Simulation summary

LuAM (Lu4Al2O9)
functional: DFT (r2SCAN)
m_h* (2° from a*): 8.3 m_0
effective mass of holes at 2° to the c-axis: 17 m_0
hole effective mass along the b axis: 26 m_0

AgCl(110)/AlN(11-20) heterojunction
functional: r2SCAN+rVV10 with HSE06 band edges
valence band offset (film relative to the substrate): -0.0854 eV
conduction band offset (film relative to the substrate): -3.37 eV